Calculated properties

AlGa₂BSb₄ (P3m1, #156)
functional: r2SCAN+SOC
energy of formation: 0.04 eV per atom

a-Si₀.₅₄Ge₀.₂₇Al₀.₁₉O₁.₉₀₅
functional: r2SCAN+rVV10
remark: a learned potential made the glass; the cells have voids
density: 2.70 g/cm³

Zn₂BaSi₂O₇ (Cmcm, #63), Ba-site K, in the growth limit that most favours this defect
functional: r2SCAN with HSE06 band edges
remark: further charges may be stable
formation energy with Fermi level at valence band top (charge 0): 1.64 eV
formation energy with Fermi level at valence band top (charge -1): 2.84 eV

yttrium aluminum garnet (Al₅Y₃O₁₂)
functional: r2SCAN with the gap of HSE06, with independent particles
film's extinction coefficient k at 193 nm: 0.00
film's refractive index n at 193 nm: 2.06

Ag2BiAlSe4 (Pmn21)
functional: r2SCAN+rVV10
hole mass (along a): 0.38 m_e
hole mass (along b): 0.78 m_e
hole mass (along c): 2.2 m_e

Tl2CdGeTe4 (I-42m), holes
functional: HSE06 + SOC
Seebeck coefficient at 600 K (doping 1e+18 per cm³): 469 μV/K
Seebeck coefficient at 600 K (doping 1e+19 per cm³): 307 μV/K
Seebeck coefficient at 600 K (doping 1e+20 per cm³): 129 μV/K
Seebeck coefficient at 600 K (doping 1e+21 per cm³): 54 μV/K

CsH₂P (Cm, #8)
functional: PBEsol
lowest optical phonon at the zone centre (negative if imaginary): 72.42 cm⁻¹
mean electronic relative permittivity: 4.226
long-wavelength refractive index (mean over directions): 2.056

Ti₃Zn₂O₈ (C2/m, #12)
functional: r2SCAN
elastic constant (C46): -33.5 GPa

HgCd₃S₂Te₂ (P3m1, #156), under uniaxial strain of +2% in the [0001] direction, other dimensions fixed
functional: N12
energy relative to the unstrained cell: 2.320 meV/atom
uniaxial stress, positive in tension: 1.535 GPa

La2Pt2Au (P4/mbm), (101) surface, 12.1 Å film
functional: vdW-DF-cx
remark: doubtful: it includes the strain energy of another functional's geometry
surface energy: 1.46 J/m²

GaNi₆Sc₂ (C2/m, #12)
functional: r2SCAN
elastic constant (C44): 29.8 GPa
elastic constant (C55): 55.7 GPa
elastic constant (C66): 71.6 GPa
elastic constant (C15): 19.2 GPa
elastic constant (C25): -14.6 GPa
elastic constant (C35): 7.7 GPa

In₇N₂P₅ (I4̄m2, #119)
functional: PET-OMat-S (machine-learned potential)
remark: without LO-TO splitting
top optical phonon: 417 cm⁻¹

InHfCu₂ (P6₃/mmc, #194)
functional: r2SCAN
quadrupole coupling size (Hf): 475 MHz
highest NQR line (Hf): 102 MHz
field gradient Vzz (In): 13.3 ×10²¹ V/m²
field gradient's asymmetry (In): 0.00
quadrupole coupling size (In): 248 MHz
highest NQR line (In): 41.4 MHz

BaLaMnSe3 (Cmcm)
functional: r2SCAN+rVV10
mean Bader basin volume (Ba): 27.8 Å³
mean Bader basin volume (La): 22.3 Å³
mean Bader basin volume (Mn): 15.0 Å³
mean Bader basin volume (Se): 35.0 Å³

Fe₄Sb₂O₉ (Pbam, #55), temperature: 300
functional: Boltzmann equation in PET-OMat, on a structure that the potential relaxed and DFT didn't
mean width of the phonons, as a share of their frequency, at 300 K by the Boltzmann equation in a learned potential: 2.10 %
share of the lattice thermal conductivity that is tunnelling between modes at 300 K by the Boltzmann equation in a learned potential: 9.00 %
share of the heat-carrying phonons' scattering that is by four-phonon collisions at 300 K by the Boltzmann equation in a learned potential: 8.0 %
free path beyond which half of the heat is carried at 300 K by the Boltzmann equation in a learned potential: 50.5 nm

cubic RbCaF₃(110) grown on rhombohedral CuInO₂(011̄2)
functional: r2SCAN+rVV10
work of separation: 1.01 J/m²
shortest distance across: 2.15 Å
interface dipole: -0.479 eV